| formula | symmetry | method | result |
|---|---|---|---|
| Ge$_3$Se$_2$S | Amm2 | r²SCAN+rVV10 | unit-cell volume 276.5 Å³; number of formula units Z 2; volume per atom 23.04 Å³ |
| BaY$_2$Mo$_4$O$_{16}$ | C2/c | r²SCAN+rVV10 | volume of the conventional unit cell (92 atoms) 1242 Å³ |
| V16ON | Cmmm | r²SCAN+D3(BJ) | unit cell volume 437.8 Å³; number of formula units Z 2; volume per atom 12.16 Å³ |
| Sr$_2$AgAl | C2 | r²SCAN+D3(BJ)-ATM | unit cell volume 258.9 Å³; number of atoms in the cell 8; volume per atom 32.36 Å³ |
| Mg2ZrMnN4 | P2/m | SevenNet-0 (machine-learned potential) | volume of the conventional unit cell 84.61 Å³; number of formula units Z 1; volume per atom 10.58 Å³ |
| Zr$_4$SiAs | Pmc2$_1$ | r2SCAN meta-GGA | cell volume V 238.2 Å³; number of formula units Z 2; volume per atom 19.85 Å³ |
| AgFeSiO$_4$ | I$\bar{4}$ | r²SCAN+U | unit cell volume 197.4 Å³; number of formula units Z 2 |
| Mg$_2$AlTaO$_6$ | Fm$\bar{3}$m | MACE-MPA-0 (machine-learned potential) | unit cell volume 445.1 Å³; number of atoms in the cell 40; volume per atom 11.13 Å³ |